First-principles data

[r2SCAN] monoclinic MoP₅ (P2₁/m, no. 11): formation energy = -0.18 eV atom⁻¹
[r²SCAN+D4] ZnSb2O3Cl2 (Pnma): formation energy = -1.46 eV atom⁻¹
[r2SCAN] orthorhombic TiVSiGe (Cmm2, no. 35): formation energy = -0.34 eV atom⁻¹
[PBEsol] wurtzite CdSe (P63mc): formation energy = -0.55 eV atom⁻¹ [measured: formation enthalpy = -136.1 kJ/mol, or -0.7053 eV/atom (298 K)]
[r²SCAN+rVV10] tetragonal MgRuH₈ (I4̄, no. 82): formation energy = -0.06 eV atom⁻¹
[PBEsol] CsK3H4 (Pm-3m): formation energy = -0.18 eV atom⁻¹
[r2SCAN] Ra3Au2 (P4/mbm): formation energy = -0.57 eV atom⁻¹
[PBE] orthorhombic Ce₂Si₃ (Cmcm, no. 63): formation energy = -0.67 eV atom⁻¹
[r²SCAN+rVV10] trigonal Li₂MnZr₂I₁₂ (P3̄1m, no. 162): formation energy = -1.06 eV atom⁻¹
[r²SCAN+rVV10] rhombohedral RbClF₆ (R3̄, no. 148): formation energy = -1.34 eV atom⁻¹
[r2SCAN] C14 NbCo₂: formation energy = -0.07 eV atom⁻¹ [measured: NbCo2 (Fd-3m): formation enthalpy = -13.7 kcal/mol (298 K)]
[r2SCAN] Al4Sb2O9 (Pbam): formation energy = -2.69 eV atom⁻¹